Calculated properties

| Formula | Space group | Functional | Stabilization energy of the best altermagnetic state over the best non-altermagnetic state [meV per magnetic atom] |
|---|---|---|---|
| Sc$_{2}$TcO$_{5}$ | C2/c | DFT (r2SCAN) | -1.5 |
| CuWO4 | P2/c | r2SCAN+U | -1.2 |